Simulation summary

| Crystal | Symmetry | Method | Unit cell volume (Z = 4) [Å³] | Volume per atom [Å³] |
|---|---|---|---|---|
| Cs2AgSbCl6 double perovskite | Fm-3m | DFT (PBEsol) | 1182 | 29.55 |